DFT results

Crystal & Space group & Case & Method & Remark & Result \\
\hline
Be$_2$SnSiAs$_4$ & I$\bar{4}$ & under biaxial strain of +0.8% in the (110) plane & PBEsol & - & lowest optical phonon at the zone centre (negative if imaginary) 91.46 cm⁻¹ \\
L10 CoPt & P4/mmm & - & MACE-MPA-0 (machine-learned potential) & - & lowest optical phonon at the zone centre (negative if imaginary) 146.8 cm⁻¹ \\
RuPdGa$_2$ & Fm$\bar{3}$m & - & HSE06 & - & lowest optical phonon at the zone centre (negative if imaginary) 164.7 cm⁻¹ \\
Al$_3$GaO$_6$ & Pc & +1% [010] uniaxial strain & r²SCAN & - & lowest optical phonon at the zone centre (negative if imaginary) 168.9 cm⁻¹; mean electronic relative permittivity 3.440; long-wavelength refractive index (mean over directions) 1.855 \\
LaRhAs & I4$_1$md & under biaxial strain of -0.75% in the (001) plane & HSE06 & - & lowest optical phonon at the zone centre (negative if imaginary) 68.55 cm⁻¹ \\
MgCaScIn & F$\bar{4}$3m & - & SG4 & - & lowest optical phonon at the zone centre (negative if imaginary) 126.5 cm⁻¹ \\
MgCdSi$_2$As$_4$ & I$\bar{4}$ & -1.2% [110] uniaxial strain & r²SCAN & - & lowest optical phonon at the zone centre (negative if imaginary) 64.50 cm⁻¹; mean electronic relative permittivity 9.917; long-wavelength refractive index (mean over directions) 3.149 \\
V & P6/mmm & - & PBEsol & - & lowest optical phonon at the zone centre (negative if imaginary) -210.4 cm⁻¹ \\
RbGeO$_6$I & P312 & - & PBEsol+D3(BJ) & - & lowest optical phonon at the zone centre (negative if imaginary) 77.92 cm⁻¹; mean electronic relative permittivity 3.140; long-wavelength refractive index (mean over directions) 1.772; birefringence (extraordinary less ordinary index) -0.262 \\
Ba$_2$Cu & P$\bar{3}$m1 & - & HISS+SOC & - & lowest optical phonon at the zone centre (negative if imaginary) 51.19 cm⁻¹ \\
LuCuS$_2$ & P3m1 & - & PBEsol & - & lowest optical phonon at the zone centre (negative if imaginary) 88.70 cm⁻¹ \\
MgAg2SnS4 & P-42m & - & PBEsol & - & lowest optical phonon at the zone centre (negative if imaginary) 21.96 cm⁻¹ \\
La$_4$SiGeS$_2$ & I$\bar{4}$m2 & - & PBEsol & - & lowest optical phonon at the zone centre (negative if imaginary) 80.04 cm⁻¹ \\
RaAlInTe$_4$ & I222 & +2.4% [100] uniaxial strain & r²SCAN & - & lowest optical phonon at the zone centre (negative if imaginary) 26.24 cm⁻¹ \\
Mo3S5Se & R3 & on the lattice of Zr3S5Se & rVV10 & - & lowest optical phonon at the zone centre (negative if imaginary) -37.62 cm⁻¹ \\
Ti$_2$Ni & I4/mmm & - & EAM (force field) & - & lowest optical phonon at the zone centre (negative if imaginary) 212.0 cm⁻¹ \\
AsS2 & C2/m & - & PBEsol+D3(BJ) & - & lowest optical phonon at the zone centre (negative if imaginary) -28.67 cm⁻¹ \\
Hf$_4$RhZn & P4/mmm & - & MACE-MPA-0 (machine-learned potential) & - & lowest optical phonon at the zone centre (negative if imaginary) 58.12 cm⁻¹ \\
ZrAgAl & P-6m2 & +1.5% uniaxial strain along [0001] & PBEsol & - & lowest optical phonon at the zone centre (negative if imaginary) 106.5 cm⁻¹ \\
Ga$_5$N$_2$As$_3$ & R3m & pressure: 3 GPa & PET-OMat-S (machine-learned potential) & - & lowest optical phonon at the zone centre (negative if imaginary) 39.94 cm⁻¹ \\
Li$_2$Mg$_2$TlGaO$_6$ & C2 & under biaxial strain of -0.75% in the (001) plane & r²SCAN & - & lowest optical phonon at the zone centre (negative if imaginary) 129.3 cm⁻¹; mean electronic relative permittivity 3.994; long-wavelength refractive index (mean over directions) 1.999 \\
WAl & Cmcm & - & PBEsol & - & lowest optical phonon at the zone centre (negative if imaginary) -39.27 cm⁻¹ \\
KTe & Pbam & - & PBEsol & - & lowest optical phonon at the zone centre (negative if imaginary) 16.01 cm⁻¹ \\
LiIn$_2$BiI$_6$ & R3 & - & HISS & - & lowest optical phonon at the zone centre (negative if imaginary) 18.46 cm⁻¹ \\
Cr$_5$Cu & Cmmm & - & PET-OMat-S (machine-learned potential) & - & lowest optical phonon at the zone centre (negative if imaginary) 102.4 cm⁻¹ \\
CoPd$_5$ & P$\bar{6}$2m & - & r²SCAN & doubtful: the result may have an error that comes from the set-up or the analysis & lowest optical phonon at the zone centre (negative if imaginary) -193.5 cm⁻¹ \\
Mg$_2$NiPd & Fm$\bar{3}$m & - & PBEsol & - & lowest optical phonon at the zone centre (negative if imaginary) 129.5 cm⁻¹ \\
Pt$_6$AuAs & Fm$\bar{3}$m & - & HSE06 & - & lowest optical phonon at the zone centre (negative if imaginary) -126.2 cm⁻¹ \\
Ba2Zn2AsSbF2 & P4mm & -1.5% uniaxial strain along [100] & PET-MAD-S 1.6 (machine-learned potential) & - & lowest optical phonon at the zone centre (negative if imaginary) 64.20 cm⁻¹ \\
Hg$_3$Zn$_3$Se$_4$Te$_2$ & Cm & - & Stillinger-Weber (force field) & - & lowest optical phonon at the zone centre (negative if imaginary) 49.00 cm⁻¹ \\
Hf$_2$Ti$_2$P & P$\bar{3}$m1 & - & PBEsol & - & lowest optical phonon at the zone centre (negative if imaginary) 86.37 cm⁻¹ \\
PbHOBr & P6$_3$mc & - & HSEsol+SOC & - & lowest optical phonon at the zone centre (negative if imaginary) 28.86 cm⁻¹ \\